Computed values

Formula	Space group	Method	Result
Ga2AsPO6	R3m	DFT-PBEsol	cell volume (hexagonal axes) 372.9 Å³; number of atoms in the cell 30
orthorhombic Ag2AuSn	Cmcm, #63	hybrid DFT (HSE06)	volume of the unit cell 313.1 Å³; number of atoms in the cell 16
cubic NaPF6	Fm-3m, #225	r²SCAN+rVV10	volume of the conventional unit cell 457.0 Å³; number of atoms in the cell 32; volume per atom 14.28 Å³
orthorhombic MgGa	Cmcm, #63	PET-MAD-S 1.6 (machine-learned potential)	unit-cell volume 157.7 Å³; number of atoms in the cell 8
monoclinic Yb(IO3)3	P2_1/c, #14	DFT (r2SCAN)	conventional cell volume 797.7 Å³; number of atoms in the cell 52
cubic WNi4Al	F-43m, #216	vdW-DF-cx	volume of the conventional unit cell 283.2 Å³; number of formula units Z 4
orthorhombic Sc3O4Br	Cmcm, #63	DFT (r2SCAN)	unit cell volume (32 atoms) 450.2 Å³
LaPd2Ga3	P6/mmm	DFT (r2SCAN)	unit-cell volume (6 atoms) 110.0 Å³; volume per atom 18.33 Å³
orthorhombic Tl3B2Ta2NbO12	Amm2, #38	SevenNet-l3i5 (machine-learned potential)	cell volume (40 atoms) 556.7 Å³
KRbHgTe	F-43m	WC	unit cell volume (Z = 4) 576.8 Å³; volume per atom 36.05 Å³
Al2STe2	Imm2	SCAN	unit cell volume (Z = 2) 292.9 Å³
cubic Hf2CuIr	Fm-3m, #225	PET-OMat-S (machine-learned potential)	cell volume (Z = 4) 277.0 Å³
monoclinic HfTiNb2Si4	Pm, #6	DFT (r2SCAN)	unit cell volume (8 atoms) 124.4 Å³
orthorhombic AgTaS3	Cmcm, #63	PET-OMAD-S (machine-learned potential)	unit cell volume (20 atoms) 357.9 Å³
monoclinic YSeO3F	P2_1/m, #11	DFT-PBEsol	cell volume V (12 atoms) 197.7 Å³
V2TiMoSi4	Pm	DFT-PBEsol	unit cell volume 108.3 Å³; number of formula units Z 1